Crystal & Symmetry & Theory & Result \\
\hline
GaBa$_3$O & Pm$\bar{3}$m & PBEsol & cell volume (Z = 1) 152.9 Å³ \\
Sn$_2$S$_3$Se & Pmc2$_1$ & PET-OMat-S+D3(BJ) (machine-learned potential) & cell volume (12 atoms) 282.4 Å³ \\
Ta$_2$HfO$_7$ & Pnma & r2SCAN+rVV10 & cell volume 458.0 Å³; number of atoms in the cell 40; volume per atom 11.45 Å³ \\
Ni3CuPt2 & C2/m & PBEsol & cell volume (12 atoms) 148.0 Å³; volume per atom 12.33 Å³ \\
Ca2N & R-3m & r2SCAN+rVV10 & cell volume (hexagonal axes) 213.1 Å³; number of atoms in the cell 9 \\
Al$_8$Cu$_2$Co$_3$ & Cmmm & PET-OMat-S (machine-learned potential) & cell volume (26 atoms) 374.6 Å³; volume per atom 14.41 Å³ \\
BiSbS$_2$F$_2$ & Pmn2$_1$ & r2SCAN+D3(BJ) & cell volume 224.3 Å³; number of atoms in the cell 12 \\
La$_4$O$_5$Br$_2$ & P$\bar{4}$m2 & r²SCAN & cell volume (11 atoms) 228.2 Å³; volume per atom 20.75 Å³ \\